[DFT (r2SCAN)] monoclinic Bi2SnF8 [#12]: electron effective mass mn* (density of states) = 3.0 m_e, NC (300 K) = 1.3e+20 cm⁻³, CB1–CB2 separation = 0.12 eV, valence-band hole effective mass = 2.8 m_e, density of states effective mass of holes = 2.8 m_e, effective valence band density of states (300 K) = 1.2e+20 cm⁻³
[DFT (r2SCAN)] tetragonal Rh3CuZn4 [#139]: average volume of rhodium atoms by Bader partitioning = 16.4 Å^3, average volume of copper atoms by Bader partitioning = 12.2 Å^3, average volume of zinc atoms by Bader partitioning = 10.8 Å^3
[DFT (r2SCAN)] alpha-quartz silicon(IV) oxide [#154], As(Si)–V(Si) complex (remark: As_Si–v_Si(-5) can rearrange into a lower defect; the host may rearrange around As_Si–v_Si(-5); As_Si–v_Si(-5) may not be converged): metastable (−4/−5) CTL above the VBM = 5.76 eV
[DFT-PBEsol] monoclinic Pb3SnSSe3 [#8]: formation enthalpy = -0.51 eV per atom
[hybrid DFT (HSE06)] rhombohedral dizinc stannate (Zn2SnO4) [#148]: volume = 13.1 Å3/atom
[DFT (r2SCAN)] orthorhombic WInO4 [#65]: wavenumber of the lowest-lying optical phonon at the Brillouin zone centre (negative if imaginary) = 95.62 cm⁻¹
[MS-B86bl] monoclinic La3Pd5Si [#12]: average DOS within approximately ±0.4 eV of the Fermi level = 0.514 states/eV per atom
[r2SCAN+U] cubic Cr3B7O13Br [#219]: n(Br 4p) per atom summed over filled states = 5.6, barycentre of the filled part of the Br 4p band referenced to the valence band edge Ev = -2.98 eV
[r2SCAN+U+rVV10 shifted to the HSE06 gap] orthorhombic Na2MnCl4 [#65]: refractive index along the a axis at 589 nm = 1.66, b-axis refractive index at 589 nm = 1.67, nc(589 nm) = 1.68
[r2SCAN with HSE06 band edges] monoclinic Ba2LaNbO6 [#12], Cr(Nb) center: (+1/0) CTL above the VBM = 1.52 eV, donor ionization energy (+1/0) = 3.07 eV, acceptor ionization energy (0/−1) = 2.02 eV, (0/−1) CTL below the CBM = 2.56 eV, (−1/−2) CTL above the VBM = 2.69 eV, (−1/−2) CTL below the CBM = 1.89 eV
[PET-OMat-S (machine-learned potential)] monoclinic Ni7Cu3 [#12]: wavenumber of the lowest-lying optical phonon at the Brillouin zone centre (negative if imaginary) = 114.5 cm⁻¹
[r2SCAN+rVV10] rhombohedral PdPt3Se8 [#166]: volume = 22.5 Å3/atom
[DFT (r2SCAN)] tetragonal YSc2SnC [#123]: nearest-neighbour bond length d(Sc–C) = 2.28 Å, nearest-neighbour bond length d(Y–C) = 2.42 Å, nearest-neighbour bond length d(Y–Sn) = 3.23 Å
[r2SCAN with HSE06's shift] glassy Ge0.2Si0.31Te0.49 (remark: a learned potential made the glass): n at 1550 nm = 3.676
[DFT (r2SCAN)] TiTa2O6 [P-1], (-211) surface (remark: perhaps lowered by a distortion): γ_surf = 1.45 J/m^2
[DFT (r2SCAN)] triclinic In4S2Te3Se [#1]: volume = 32.9 Å3/atom